First-principles data

| Formula | Space group | Theory | Result |
|---|---|---|---|
| TlVO2F2 | No. 4 | r2SCAN meta-GGA | conventional cell volume 188.9 Å³; number of formula units Z 2; volume per atom 15.74 Å³ |
| thiourea phase I (thiocarbamide) | - | rVV10 | conventional cell volume (Z = 4) 341.9 Å³ |
| LiZnIn2P3 | No. 119 | r2SCAN meta-GGA | conventional cell volume 298.8 Å³; number of atoms in the cell 14 |
| GaAs (gallium monoarsenide) | No. 194 | PET-OMat-S (machine-learned potential) | conventional cell volume 78.73 Å³; number of atoms in the cell 4 |
| Ca8Bi3Sb3 | No. 5 | r2SCAN+rVV10 | conventional cell volume 860.2 Å³; number of formula units Z 2 |
| Pd8Cu | I4/mmm | HSE03 | conventional cell volume 263.8 Å³; number of atoms in the cell 18 |
| CsKPb2O3 | No. 5 | MACE-MPA-0 (machine-learned potential) | conventional cell volume (Z = 4) 733.2 Å³ |
| ZnYScAl | No. 216 | SevenNet-0 (machine-learned potential) | conventional cell volume (Z = 4) 340.5 Å³ |